Simulation summary

## orthorhombic Hf3MoN2 in Amm2
PET-OMat-S (machine-learned potential) results
volume of the unit cell (Z = 2): 175.5 Å³

## monoclinic MgZnO2 in C2/m
rigid-ion Morse (force field) results
volume of the unit cell: 148.6 Å³
number of atoms in the cell: 16

## orthorhombic RbNiUS3 in Cmcm
r²SCAN results
volume of the unit cell: 583.7 Å³
number of atoms in the cell: 24
volume per atom: 24.32 Å³

## orthorhombic Au3AgIn3Sn2 in C222_1
r²SCAN results
volume of the unit cell: 844.3 Å³
number of atoms in the cell: 36
volume per atom: 23.45 Å³

## monoclinic MgCd2Zn6 in C2/m
SevenNet-0 (machine-learned potential) results
volume of the unit cell (18 atoms): 324.3 Å³
volume per atom: 18.02 Å³

## tetragonal Ta2WTi in P4/mmm
PET-OMat-S (machine-learned potential) results
volume of the unit cell: 69.60 Å³
number of formula units Z: 1

## monoclinic Mg4ZnHgO6 in C2/m
BEEF-vdW results
volume of the unit cell (Z = 2): 260.9 Å³

## ZnSn3O4 in Pmm2
r2SCAN+D3(BJ) results
volume of the unit cell: 136.2 Å³
number of atoms in the cell: 8

## Rb3ReN3 in P21/c
r²SCAN results
volume of the unit cell: 614.3 Å³
number of formula units Z: 4

## Ba in Im-3m
GGA-PBE results
volume of the unit cell (2 atoms): 127.8 Å³

## Rb4Ta3SbO12 in R3m
r²SCAN results
volume of the unit cell (hexagonal axes): 786.0 Å³
number of formula units Z: 3

## monoclinic HfTiNi2 in P2_1/m
r²SCAN results
volume of the unit cell: 118.0 Å³
number of formula units Z: 2